First-principles data

crystal, symmetry, system, functional, result
ZrPdSi, P-6m2, -, HSE06, C33 175.6 GPa; C44 84.38 GPa; highest zone-center phonon frequency of the computed cell 347.0 cm^-1; Hill-averaged Poisson ratio 0.304; longitudinal sound speed in the polycrystalline material 5.903 km/s; transverse wave speed c_T in a polycrystalline solid 3.130 km/s
HfLiRbS3, "Cmcm, orthorhombic", niobium-for-hafnium substitution (Nb_{Hf}), HSE06, E(0/+) - E_VBM 1.32 eV; E_CBM - E(0/+) 1.20 eV; E(−/0) - E_VBM 1.81 eV; E_CBM - E(−/0) 0.70 eV